DFT results

NaAsSe3 (P21) by r2SCAN+rVV10 => E_hull 93 meV per atom, E_coh 2.88 eV atom⁻¹, D_calc 4.13 g/cm^3
triclinic C20H17N3O3 (P1) by r2SCAN+rVV10 => E_hull 275 meV per atom, E_coh 5.11 eV atom⁻¹, D_calc 1.43 g/cm^3
triclinic C6H8N2O2S (P-1) by r2SCAN+rVV10 => E_hull 224 meV per atom, E_coh 4.63 eV atom⁻¹, D_calc 1.63 g/cm^3
Rb4Mg3SnCl12 (Im-3m) by r2SCAN+rVV10 => E_hull 33 meV per atom, E_coh 3.52 eV atom⁻¹, D_calc 2.98 g/cm^3, formation energy with SOC -2.118 eV atom⁻¹
AlS (C2/m) by r2SCAN+rVV10 => E_hull 81 meV per atom, E_coh 4.38 eV atom⁻¹, D_calc 2.23 g/cm^3
orthorhombic GaSBr (Pca21) by r2SCAN+rVV10 => E_hull 0.0 meV per atom, E_coh 3.41 eV atom⁻¹, D_calc 3.87 g/cm^3
trigonal RuAlPbO6 (P-31c) by r2SCAN => E_hull 15 meV per atom, E_coh 4.96 eV atom⁻¹, D_calc 7.16 g/cm^3, formation energy with SOC -1.624 eV atom⁻¹
monoclinic YLaBr6 (C2/m) by r2SCAN+rVV10 => E_hull 81 meV per atom, E_coh 4.32 eV atom⁻¹, D_calc 4.16 g/cm^3
rhombohedral RbCmSe2 (R-3m) by r2SCAN+rVV10 => E_hull 0.0 meV per atom, E_coh 4.53 eV atom⁻¹, D_calc 6.48 g/cm^3, total magnetic moment 0.00 μB per formula unit, formation energy with SOC -1.917 eV atom⁻¹
rhombohedral PtLa3K3O8 (R-3m) by r2SCAN => E_hull 91 meV per atom, E_coh 5.24 eV atom⁻¹, D_calc 5.20 g/cm^3, formation energy with SOC -2.403 eV atom⁻¹
Rb2PbCr2O8 (R-3m) by r2SCAN => E_hull 0.0 meV per atom, E_coh 4.60 eV atom⁻¹, D_calc 4.85 g/cm^3, formation energy with SOC -1.951 eV atom⁻¹
triclinic InCuCsP6O18 (P-1) by r2SCAN => E_hull 0.0 meV per atom, E_coh 5.12 eV atom⁻¹, D_calc 3.28 g/cm^3
monoclinic Rh4BaSe8 (C2/m) by r2SCAN => E_hull 0.0 meV per atom, E_coh 4.20 eV atom⁻¹, D_calc 7.11 g/cm^3
cubic NbScRa2O6 (Fm-3m) by r2SCAN => E_hull 0.0 meV per atom, E_coh 6.37 eV atom⁻¹, D_calc 7.87 g/cm^3, formation energy with SOC -3.327 eV atom⁻¹
trigonal RuNiTlCl6 (P312) by r2SCAN+U+rVV10 => E_hull 56 meV per atom, D_calc 4.13 g/cm^3, formation energy with SOC -0.885 eV atom⁻¹
cubic PtNa2H6 (Fm-3m) by r2SCAN => E_hull 0.0 meV per atom, E_coh 2.86 eV atom⁻¹, D_calc 4.28 g/cm^3, formation energy with SOC -0.439 eV atom⁻¹